GGA-PBEsol gives discandium carbide (P63/mmc) a formation enthalpy of -0.46 eV atom⁻¹. r²SCAN gives LiRh4Al3 (I4/mmm) a formation enthalpy of -0.99 eV atom⁻¹.